| Crystal | Space group | System | Functional | Remark | Result |
|---|---|---|---|---|---|
| anti-Ruddlesden-Popper Ca4Sb2O | I4/mmm | holes in the valence band | r2SCAN with spin–orbit coupling | - | Seebeck coefficient (1e+18 cm⁻³ doping, 600 K) 525 μV/K; Seebeck coefficient (1e+19 cm⁻³ doping, 600 K) 329 μV/K; Seebeck coefficient (1e+20 cm⁻³ doping, 600 K) 151 μV/K; Seebeck coefficient (1e+21 cm⁻³ doping, 600 K) 46 μV/K |
| kesterite copper zinc germanium sulfide | I-4 | mobile electrons | r2SCAN with spin–orbit coupling | The undoped crystal's own electrons and holes change the coefficient by 10 μV/K or more up to 10¹⁸ per cm³ at 900 K, and the second set's often at heavier doping and lower temperature too. Those values hang on the gap, and on giving electrons and holes the same relaxation time. r2SCAN usually makes a gap too narrow. HSE06 gives these bands a gap of 1.91 eV | Seebeck coefficient (1e+18 cm⁻³ doping, 600 K) -468 μV/K; Seebeck coefficient (1e+19 cm⁻³ doping, 600 K) -286 μV/K; Seebeck coefficient (1e+20 cm⁻³ doping, 600 K) -156 μV/K; Seebeck coefficient (1e+21 cm⁻³ doping, 600 K) -63 μV/K |
| SrGeSe2 | Pmc2_1 | holes in the valence band | r2SCAN with spin–orbit coupling | The undoped crystal's own electrons and holes change the coefficient by 10 μV/K or more up to 10¹⁸ per cm³ at 900 K, and the second set's often at heavier doping and lower temperature too. Those values hang on the gap, and on giving electrons and holes the same relaxation time. r2SCAN usually makes a gap too narrow. HSE06 gives these bands a gap of 1.07 eV | Seebeck coefficient (1e+18 cm⁻³ doping, 600 K) 618 μV/K; Seebeck coefficient (1e+19 cm⁻³ doping, 600 K) 422 μV/K; Seebeck coefficient (1e+20 cm⁻³ doping, 600 K) 241 μV/K; Seebeck coefficient (1e+21 cm⁻³ doping, 600 K) 111 μV/K |
| La2Hf2O5S2 | I4/mmm | mobile electrons | HSE06 with spin–orbit coupling | - | Seebeck coefficient (1e+18 cm⁻³ doping, 600 K) -535 μV/K; Seebeck coefficient (1e+19 cm⁻³ doping, 600 K) -337 μV/K; Seebeck coefficient (1e+20 cm⁻³ doping, 600 K) -142 μV/K |
| Mg2HgCdS4 | I-42m | holes in the valence band | r2SCAN with spin–orbit coupling | - | Seebeck coefficient (1e+18 cm⁻³ doping, 600 K) 710 μV/K; Seebeck coefficient (1e+19 cm⁻³ doping, 600 K) 512 μV/K; Seebeck coefficient (1e+20 cm⁻³ doping, 600 K) 318 μV/K; Seebeck coefficient (1e+21 cm⁻³ doping, 600 K) 151 μV/K |
| Sr3Al2O6 (tristrontium aluminate) | I4/mmm | holes in the valence band | HSE06 with spin–orbit coupling | - | Seebeck coefficient (1e+18 cm⁻³ doping, 600 K) 637 μV/K; Seebeck coefficient (1e+19 cm⁻³ doping, 600 K) 439 μV/K; Seebeck coefficient (1e+20 cm⁻³ doping, 600 K) 246 μV/K; Seebeck coefficient (1e+21 cm⁻³ doping, 600 K) 89 μV/K |
| β-zirconium molybdate | - | holes in the valence band | r2SCAN with spin–orbit coupling | - | Seebeck coefficient (1e+18 cm⁻³ doping, 600 K) 805 μV/K; Seebeck coefficient (1e+19 cm⁻³ doping, 600 K) 607 μV/K; Seebeck coefficient (1e+20 cm⁻³ doping, 600 K) 409 μV/K; Seebeck coefficient (1e+21 cm⁻³ doping, 600 K) 214 μV/K |
| La3CuSnSe7 | P6_3 | holes in the valence band | r2SCAN with spin–orbit coupling | - | Seebeck coefficient (1e+18 cm⁻³ doping, 600 K) 638 μV/K; Seebeck coefficient (1e+19 cm⁻³ doping, 600 K) 440 μV/K; Seebeck coefficient (1e+20 cm⁻³ doping, 600 K) 247 μV/K; Seebeck coefficient (1e+21 cm⁻³ doping, 600 K) 74 μV/K |
| K2TiF6 (potassium fluorotitanate) | P-3m1 | holes in the valence band | HSE06 with spin–orbit coupling | The holes are so heavy that they may hop rather than move in bands, which the calculation assumes | Seebeck coefficient (1e+18 cm⁻³ doping, 600 K) 920 μV/K; Seebeck coefficient (1e+19 cm⁻³ doping, 600 K) 722 μV/K; Seebeck coefficient (1e+20 cm⁻³ doping, 600 K) 523 μV/K; Seebeck coefficient (1e+21 cm⁻³ doping, 600 K) 325 μV/K |
| Bi4As2S3 | P-3m1 | holes in the valence band | HSE06 with spin–orbit coupling | - | Seebeck coefficient (1e+18 cm⁻³ doping, 600 K) 68 μV/K; Seebeck coefficient (1e+19 cm⁻³ doping, 600 K) 120 μV/K; Seebeck coefficient (1e+20 cm⁻³ doping, 600 K) 173 μV/K |
| Na2SnGe2O6(OH)2 | P-1 | electrons | r2SCAN with spin–orbit coupling | - | Seebeck coefficient (1e+18 cm⁻³ doping, 600 K) -471 μV/K; Seebeck coefficient (1e+19 cm⁻³ doping, 600 K) -276 μV/K; Seebeck coefficient (1e+20 cm⁻³ doping, 600 K) -108 μV/K |
| apatite-type Sr5(AsO4)3F | - | holes in the valence band | HSE06 with spin–orbit coupling | The holes are so heavy that they may hop rather than move in bands, which the calculation assumes | Seebeck coefficient (1e+18 cm⁻³ doping, 600 K) 814 μV/K; Seebeck coefficient (1e+19 cm⁻³ doping, 600 K) 616 μV/K; Seebeck coefficient (1e+20 cm⁻³ doping, 600 K) 418 μV/K; Seebeck coefficient (1e+21 cm⁻³ doping, 600 K) 222 μV/K |
| BaGaAlSe4 | P4/nbm | holes in the valence band | r2SCAN with spin–orbit coupling | - | Seebeck coefficient (1e+18 cm⁻³ doping, 600 K) 655 μV/K; Seebeck coefficient (1e+19 cm⁻³ doping, 600 K) 457 μV/K; Seebeck coefficient (1e+20 cm⁻³ doping, 600 K) 268 μV/K; Seebeck coefficient (1e+21 cm⁻³ doping, 600 K) 99 μV/K |
| Zn2SnSiN4 | Pmn2_1 | mobile electrons | HSE06 with spin–orbit coupling | - | Seebeck coefficient (1e+18 cm⁻³ doping, 600 K) -406 μV/K; Seebeck coefficient (1e+19 cm⁻³ doping, 600 K) -216 μV/K; Seebeck coefficient (1e+20 cm⁻³ doping, 600 K) -73 μV/K |
| AgCuZnSnSe4 | I-4 | electrons | HSE06 with spin–orbit coupling | - | Seebeck coefficient (1e+18 cm⁻³ doping, 600 K) -301 μV/K; Seebeck coefficient (1e+19 cm⁻³ doping, 600 K) -134 μV/K; Seebeck coefficient (1e+20 cm⁻³ doping, 600 K) -80 μV/K |
| CaLa2S2F4 | I4/mmm | mobile electrons | HSE06 with spin–orbit coupling | - | Seebeck coefficient (1e+18 cm⁻³ doping, 600 K) -521 μV/K; Seebeck coefficient (1e+19 cm⁻³ doping, 600 K) -325 μV/K; Seebeck coefficient (1e+20 cm⁻³ doping, 600 K) -142 μV/K |
| Bi3AlO6 | Cmc2_1 | holes in the valence band | HSE06 with spin–orbit coupling | - | Seebeck coefficient (1e+18 cm⁻³ doping, 600 K) 782 μV/K; Seebeck coefficient (1e+19 cm⁻³ doping, 600 K) 584 μV/K; Seebeck coefficient (1e+20 cm⁻³ doping, 600 K) 387 μV/K; Seebeck coefficient (1e+21 cm⁻³ doping, 600 K) 199 μV/K |
| La2PtO4 | Cmce | holes in the valence band | HSE06 with spin–orbit coupling | - | Seebeck coefficient (1e+18 cm⁻³ doping, 600 K) 785 μV/K; Seebeck coefficient (1e+19 cm⁻³ doping, 600 K) 587 μV/K; Seebeck coefficient (1e+20 cm⁻³ doping, 600 K) 391 μV/K; Seebeck coefficient (1e+21 cm⁻³ doping, 600 K) 210 μV/K |
| HgCd5O6 | C2/m | holes in the valence band | r2SCAN with spin–orbit coupling | The undoped crystal's own electrons and holes change the coefficient by 10 μV/K or more up to 10²¹ per cm³ at 300 K, up to 10²¹ at 600 K and up to 10²¹ at 900 K, and the second set's often at heavier doping and lower temperature too. Those values hang on the overlap, and on giving electrons and holes the same relaxation time. r2SCAN can close a real gap | Seebeck coefficient (1e+18 cm⁻³ doping, 600 K) 2 μV/K; Seebeck coefficient (1e+19 cm⁻³ doping, 600 K) 4 μV/K; Seebeck coefficient (1e+20 cm⁻³ doping, 600 K) 22 μV/K; Seebeck coefficient (1e+21 cm⁻³ doping, 600 K) 113 μV/K |
| Pb7SnTe8 | Fm-3m | holes in the valence band | HSE06 with spin–orbit coupling | - | Seebeck coefficient (1e+18 cm⁻³ doping, 600 K) -41 μV/K; Seebeck coefficient (1e+19 cm⁻³ doping, 600 K) 148 μV/K; Seebeck coefficient (1e+20 cm⁻³ doping, 600 K) 206 μV/K; Seebeck coefficient (1e+21 cm⁻³ doping, 600 K) 74 μV/K |
| BaSrMgBi2 | Cmc21 | electrons | HSE06 with spin–orbit coupling | - | Seebeck coefficient (1e+18 cm⁻³ doping, 600 K) -253 μV/K; Seebeck coefficient (1e+19 cm⁻³ doping, 600 K) -265 μV/K; Seebeck coefficient (1e+20 cm⁻³ doping, 600 K) -106 μV/K |
| Ba2Ca2P2Se | I4/mmm | mobile electrons | HSE06 with spin–orbit coupling | - | Seebeck coefficient (1e+18 cm⁻³ doping, 600 K) -488 μV/K; Seebeck coefficient (1e+19 cm⁻³ doping, 600 K) -293 μV/K; Seebeck coefficient (1e+20 cm⁻³ doping, 600 K) -126 μV/K |
| Bi2TiO5 | Pnma | holes in the valence band | HSE06 with spin–orbit coupling | - | Seebeck coefficient (1e+18 cm⁻³ doping, 600 K) 729 μV/K; Seebeck coefficient (1e+19 cm⁻³ doping, 600 K) 531 μV/K; Seebeck coefficient (1e+20 cm⁻³ doping, 600 K) 334 μV/K; Seebeck coefficient (1e+21 cm⁻³ doping, 600 K) 148 μV/K |
| half-Heusler ScPdSb | - | holes in the valence band | r2SCAN with spin–orbit coupling | The undoped crystal's own electrons and holes change the coefficient by 10 μV/K or more up to 10¹⁸ per cm³ at 300 K, up to 10¹⁹ at 600 K and up to 10²⁰ at 900 K, and the second set's often at heavier doping and lower temperature too. Those values hang on the gap, and on giving electrons and holes the same relaxation time. HSE06 gives these bands a gap of 0.40 eV | Seebeck coefficient (1e+18 cm⁻³ doping, 600 K) 81 μV/K; Seebeck coefficient (1e+19 cm⁻³ doping, 600 K) 202 μV/K; Seebeck coefficient (1e+20 cm⁻³ doping, 600 K) 172 μV/K; Seebeck coefficient (1e+21 cm⁻³ doping, 600 K) 61 μV/K |